Computed values

When monoclinic In$_{3}$ThCl$_{7}$ (#8) is calculated with r2SCAN+rVV10 shifted to the HSE06 gap, the E$_{onset}$ (direct absorption, α = 1/μm) is 3.63 eV, the computed onset energy in excess of the band gap E$_{g}$ is 0.25 eV, the E$_{onset}$ (direct absorption, α = 10/μm) is 3.70 eV, the α$_{dir}$(589 nm) is 0.00 per μm and the η$_{max}$ of an ideal 0.5 μm thick solar cell (direct transitions only) is 0.7 %.
We ran r2SCAN shifted to the HSE06 gap on Gd2HfO5 (C2/c) and found that its E$_{onset}$ (direct absorption, α = 1/μm) is 6.12 eV, its computed onset energy in excess of the band gap E$_{g}$ is 0.20 eV, its E$_{onset}$ (direct absorption, α = 10/μm) is 6.30 eV, its α$_{dir}$(589 nm) is 0.00 per μm and its η$_{max}$ of an ideal 0.5 μm thick solar cell (direct transitions only) is 0.0 %.
When orthorhombic C$_{6}$H$_{8}$BKN$_{4}$ (#36) is calculated with r2SCAN+rVV10 shifted to the HSE06 gap, the E$_{onset}$ (direct absorption, α = 1/μm) is 5.87 eV, the computed onset energy in excess of the band gap E$_{g}$ is 0.11 eV, the E$_{onset}$ (direct absorption, α = 10/μm) is 5.97 eV, the α$_{dir}$(589 nm) is 0.00 per μm and the η$_{max}$ of an ideal 0.5 μm thick solar cell (direct transitions only) is 0.0 %.
We ran r2SCAN+U shifted to the HSE06 gap on monoclinic NiSeO$_{4}$ (#15) and found that its E$_{onset}$ (direct absorption, α = 1/μm) is 4.22 eV, its computed onset energy in excess of the band gap E$_{g}$ is 0.12 eV, its E$_{onset}$ (direct absorption, α = 10/μm) is 4.25 eV, its α$_{dir}$(589 nm) is 0.00 per μm and its η$_{max}$ of an ideal 0.5 μm thick solar cell (direct transitions only) is 0.0 %.